First-principles data

1. Ca₂InPd₂ (Cmmm): r2SCAN conventional cell volume 236.6 Å³, number of formula units Z 2, volume per atom 23.66 Å³
2. NbN (niobium nitride) (P6̄2m): PET-OMat-S (machine-learned potential) conventional cell volume (Z = 3) 70.51 Å³
3. cubic spinel germanium nitride: PBEsol conventional cell volume 558.0 Å³, number of atoms in the cell 56
4. AgBiTe₂ (silver bismuth telluride) (R3̄m): PBEsol conventional cell volume (hexagonal axes, Z = 3) 337.5 Å³
5. InLa₆Pb₂ (P6̄2m): r²SCAN+SOC conventional cell volume (Z = 1) 309.5 Å³
6. Ag₂Co (P3̄m1): SevenNet-0 (machine-learned potential) (remark: not the ground state) conventional cell volume (Z = 1) 46.57 Å³, volume per atom 15.52 Å³
7. WSi2 (Fm-3m): PET-OMat-S (machine-learned potential) conventional cell volume 205.4 Å³, number of formula units Z 4
8. TaPtNi2Si4 (Pm): PBEsol conventional cell volume 111.4 Å³, number of formula units Z 1
9. SnTi₂Zn (P4/mmm): PET-MAD-S 1.6 (machine-learned potential) conventional cell volume 68.57 Å³, number of formula units Z 1
10. BaCa2Pb3S6 (C2/m): PBEsol conventional cell volume 617.6 Å³, number of atoms in the cell 24, volume per atom 25.73 Å³
11. BCuTi (Cmcm): MACE-MPA-0 (machine-learned potential) conventional cell volume (Z = 4) 131.1 Å³
12. MoOS (P4/nmm): PBE conventional cell volume 92.86 Å³, number of formula units Z 2
13. MgSbSe2Br (C2/m): HSE06 conventional cell volume (20 atoms) 537.6 Å³
14. HfSi₄W (Amm2): PET-OMat-S (machine-learned potential) conventional cell volume (Z = 2) 182.6 Å³
15. Y2TiCoSi2 (P-4m2): r2SCAN conventional cell volume 114.0 Å³, number of atoms in the cell 6
16. AlN (aluminum nitride) (P4₂/mnm): r2SCAN conventional cell volume 86.64 Å³, number of atoms in the cell 8